InNi2Th2 (space group P4/mbm)
functional: DFT-PBEsol
volume of the unit cell: 208.7 Å³
number of atoms in the cell: 10

CrMoN4Y (space group P21/m)
functional: DFT-r2SCAN
volume of the unit cell (14 atoms): 189.6 Å³

Ba3CaHf2O8 (space group P-3m1)
functional: MACE-MPA-0 (machine-learned potential)
volume of the unit cell: 259.9 Å³
number of formula units Z: 1
volume per atom: 18.56 Å³

Al2BiO5 (space group P21)
functional: r2SCAN+rVV10
volume of the unit cell (32 atoms): 422.4 Å³

Ca3LaNb3O12Zr (space group Pc)
functional: DFT-r2SCAN
volume of the unit cell (40 atoms): 510.8 Å³
volume per atom: 12.77 Å³

Bi2O5P (space group C2/c)
functional: DFT-r2SCAN
volume of the unit cell (64 atoms): 1071 Å³

HfLu2MgO6 (space group P21/c)
functional: r2SCANh
volume of the unit cell: 226.0 Å³
number of formula units Z: 2

Ir2Te (space group P63/mmc)
functional: DFT-r2SCAN
volume of the unit cell: 111.7 Å³
number of atoms in the cell: 6
volume per atom: 18.61 Å³

W3SiN6 (space group P-62m)
functional: DFT-r2SCAN
volume of the unit cell (Z = 6): 659.4 Å³
volume per atom: 10.99 Å³

NaZr5N7 (space group Cmcm)
functional: DFT-r2SCAN
volume of the unit cell: 682.8 Å³
number of formula units Z: 4
volume per atom: 13.13 Å³

Ge2SbAlSe5 (space group P3m1)
functional: rev-vdW-DF2
volume of the unit cell (9 atoms): 209.8 Å³

Ge2HfTi3 (space group P-3m1)
functional: DFT-PBEsol
volume of the unit cell: 194.3 Å³
number of atoms in the cell: 12

ferroelectric LiO3Ta
functional: PET-OMAD-S+D3(BJ) (machine-learned potential)
volume of the unit cell (hexagonal axes, 30 atoms): 307.1 Å³
volume per atom: 10.24 Å³

CaLiRbSe2 (space group I-4m2)
functional: DFT-HSE06
volume of the unit cell: 312.8 Å³
number of formula units Z: 2
volume per atom: 31.28 Å³

AlC2MgTi4 (space group P-6m2)
functional: DFT-r2SCAN
volume of the unit cell (Z = 1): 117.1 Å³

KLa2NbO6 (space group C2/m)
functional: HSEsol
volume of the unit cell (Z = 4): 612.7 Å³
volume per atom: 15.32 Å³